DFT results

Calculations on C3HfN3Zr5 (Cm, no. 8) with r2SCAN yield an average volume per atom of 12.5 A^3/atom. With r2SCAN, we obtain for CoGe2Rh (Pmc21, no. 26) a density of 9.08 g cm⁻³, a ΔE vs. competing phases of 25 meV atom⁻¹, an E_coh per atom of 4.79 eV atom⁻¹ and a DOS at the Fermi level of 0.24 per eV per atom. With r2SCAN shifted to the HSE06 gap, we obtain for uklonskovite (NaMg(SO4)F·2H2O) a direct absorption onset at α = 1 μm⁻¹ of 8.70 eV, a calculated absorption edge offset above Eg of 1.49 eV, a direct absorption onset at α = 10 μm⁻¹ of 9.32 eV, a direct absorption coefficient at 589 nm of 0.00 per μm and a limiting efficiency of a 0.5-micrometre-thick solar cell based on the direct absorption spectrum of 0.0 %. With r2SCAN, we obtain for BaS16V10 (P-1, no. 2) a formation energy from the elements of -1.33 eV atom⁻¹. With r2SCAN, we obtain for Ba2GaSn6 (Fm-3m) a reflectivity (450 nm) of 64 %, a reflectivity (550 nm) of 63 %, a reflectivity (633 nm) of 60 % and a reflectivity (650 nm) of 60 %. Calculations on N_O in In4O12Sn3 (P1, no. 1) (crystallographic site 1a located at 0.57, 0.1, 0.46) with r2SCAN with HSE06 band edges (remark: further charges may be stable) yield a zero-phonon transition energy for hole capture by the q = -1 defect of 1.64 eV. Calculations on AgF6MgY (P42nm, no. 102) with r2SCAN yield a Mg quadrupolar coupling constant CQ (absolute value) of 1.85 MHz and a highest pure quadrupole resonance frequency of magnesium of 0.512 MHz. With r2SCAN+U, we obtain for Cr3GaMn2O8 (R-3m, no. 166) an elastic stiffness constant C11 of 298 GPa, an elastic stiffness constant C12 of 144 GPa, an elastic stiffness constant C13 of 123 GPa, an elastic stiffness constant C33 of 308 GPa, an elastic stiffness constant C44 of 60.3 GPa and an elastic stiffness constant C14 of 20.2 GPa. With r2SCAN, we obtain for Ba2VSe3F2 (Pnma) an elastic stiffness constant C44 of 21.3 GPa, an elastic stiffness constant C55 of 19.0 GPa and an elastic stiffness constant C66 of 26.3 GPa. Calculations on Co6Ga5Al (Cmmm) with r2SCAN yield an elastic stiffness constant C11 of 334 GPa, an elastic stiffness constant C12 of 64.1 GPa, an elastic stiffness constant C13 of 137 GPa, an elastic stiffness constant C22 of 335 GPa, an elastic stiffness constant C23 of 137 GPa and an elastic stiffness constant C33 of 315 GPa. Calculations on Na2ZnSbH (P21/m) with r2SCAN yield a Vzz at the Zn nucleus of 14.6 ×10²¹ V/m², a ηQ(Zn) of 0.19, a Zn quadrupolar coupling constant CQ (absolute value) of 43.1 MHz, a highest pure quadrupole resonance frequency of zinc of 12.8 MHz, a Vzz at the Sb nucleus of 8.96 ×10²¹ V/m² and a ηQ(Sb) of 0.31. Calculations on LaMgPH2 (P4mm) with r2SCAN yield a conduction-band effective mass of 0.61 mₑ. With r2SCAN+D3(BJ), we obtain for TiTeSe2S2 (P-1) a longest S bond length in the first coordination shell of 2.634 Å. Calculations on a (010)-oriented surface of GdO4Sr2 (Pbam, no. 55) (top layer O, then Sr) with r2SCAN yield a surface energy of 1.02 J m-2. With r2SCAN, we obtain for Ca2GaSn2 (C2/m) an interband part of Im ε(ω) at a photon energy of 3 eV of 15 and an interband part of Im ε(ω) at a photon energy of 5 eV of 5.9. With r2SCAN+U, we obtain for Sr2CuRuO6 (I4/m) a formation energy from the elements of -1.96 eV atom⁻¹. With r2SCAN, we obtain for Sc2Pd2Ge (C2/c) a Vzz at the Sc nucleus of -2.31 ×10²¹ V/m², a ηQ(Sc) of 0.46, a Sc quadrupolar coupling constant CQ (absolute value) of 12.3 MHz, a highest pure quadrupole resonance frequency of scandium of 2.57 MHz, a Vzz at the Pd nucleus of 12.5 ×10²¹ V/m² and a ηQ(Pd) of 0.58. With r2SCAN+D4, we obtain for Mg4RbSb3 (P4/mmm, no. 123) (under uniaxial strain of +0.5% in the [001] direction) a direction-averaged hole mass mh (harmonic mean) of 0.558 mₑ, a ΔE vs. the undeformed cell of 0.081 meV atom⁻¹ and a stress along the uniaxial loading direction (positive for tension) of 0.167 GPa. Calculations on O vacancy in Sr6Sc2Al4O15 (C2) (site 2a at 0 0.48 0, in the growth that favours it most) with r2SCAN with HSE06 band edges yield a formation energy at the VBM for charge state +2 of -6.89 eV. Calculations on a (001)-oriented surface of MoPt2 (Immm, no. 71) (16.5 Å thick film) with PBEsol yield a surface energy of 2.67 J m-2. Calculations on CoSiTi (Pnma, no. 62) with PBEsol yield an average volume per atom of 12.6 A^3/atom. With r2SCAN, we obtain for Y2Ni4InGa3 (P-4m2) an average volume of yttrium atoms by Bader partitioning of 15.6 Å3, an average volume of nickel atoms by Bader partitioning of 16.5 Å3, an average volume of indium atoms by Bader partitioning of 19.6 Å3 and an average volume of gallium atoms by Bader partitioning of 16.9 Å3. Calculations on AuCuNbTi (P4mm, no. 99) with r2SCAN yield a shortest Nb–Cu bond length of 2.69 Å, a shortest Cu–Au bond length of 2.71 Å and a shortest Ti–Au bond length of 2.73 Å. Calculations on Ba3In3Ga8 (Immm) with r2SCAN yield an unscreened free-electron (Drude) plasma energy of 3.83 eV, an unscreened plasma energy (minimum over polarisation directions) of 2.96 eV, a lowest-energy plasmon of 11.68 eV, a plasmonic figure of merit −ε′/ε″ at 633 nm of 0.27, an absorptance averaged over the solar spectrum in the opaque limit of 34 % and a luminous transmittance T_lum for a 10 nm thin film of 19 %.